Simulation summary

Formula  Space group  System  Theory  Remark  Result
K₄LiCe₃Se₈  R3̄m, No. 166  -  r2SCAN+rVV10  -  magnetic moment 0.06 μB per atom
Ca₅Si₂N₆  C2/m, No. 12  Tm_Ca, 4i site, fractional coordinates 0.09, 0, 0.71, growth regime where this defect forms most readily  r2SCAN with HSE06 band edges  further charges may be stable  formation energy in the +1 charge state with the Fermi level at the valence band maximum -1.50 eV
CoAl3  Pnma  -  r2SCAN  -  N_3d(E_F) of Co in states/(eV·Co atom) 0.39; N_3p(E_F) of Al in states/(eV·Al atom) 0.15
Pd₂In₃  P3̄m1, No. 164  -1.6% (0001) biaxial strain  r2SCAN  doubtful: the k-mesh, or the interpolation on it, may be too coarse; without LO-TO splitting  highest-frequency Γ mode without LO–TO splitting 184 cm-1
Ir₃B₂  Imma, No. 74  (013)-oriented surface, outermost layer a half layer of Ir, subsurface B  r2SCAN  -  direction-averaged surface stress (tensile positive) 3.5 N/m
MgNiTi₂O₆  R3, No. 146  -  HSE06  -  largest magnitude of the magnetisation integrated over one Ni-centred atomic sphere 1.71 Bohr magnetons
Tl3InU2Se6  C2/m  -  r2SCAN+rVV10  -  Fermi-level DOS including spin-orbit effects 0.30 per eV per atom
MgZrAgSn  Pmmm, No. 47  -  r2SCAN  -  interband ε_2 at 0.5 eV 20; interband ε_2 at 0.75 eV 17; interband ε_2 at 1 eV 17; interband ε_2 at 1.25 eV 19; interband ε_2 at 1.5 eV 20; interband ε_2 at 2 eV 16
CsZnGaBr₄  P2₁/m, No. 11  -  r2SCAN+rVV10  -  convex hull distance ΔE_hull 53 meV/atom; atomization energy per atom 2.83 eV/atom; ρ_calc 4.30 g/cm3
WFe₃Si₂  P4/mmm, No. 123  -  r2SCAN  -  reflectance (589 nm) 54.31 %; refractive index at 193 nm 2.545
brannerite-type magnesium metavanadate  C2/m, No. 12  at a temperature of 600 K  r2SCAN  -  median free path ℓ of the phonons that carry heat 2.1 nm; median group speed of heat-conducting phonon modes 3.4 km s⁻¹; median phonon lifetime (heat-carrying modes) 0.67 ps
Y2AuTe  Cmcm  -  r2SCAN+rVV10  -  atomic volume 26.4 Å^3/atom